First-principles data

[DFT-LDA] Cu1 Sc2 in I4/mmm: reflectivity at 589 nm = 51.85 %, refractive index at 589 nm = 1.836, k at 589 nm = 2.685, refractive index at 193 nm = 1.796, k at 193 nm = 1.980
[r²SCAN] Fe1 P1 Pd1 in P4/nmm: reflectivity at 589 nm = 45.06 %, refractive index at 193 nm = 1.821, k at 193 nm = 1.640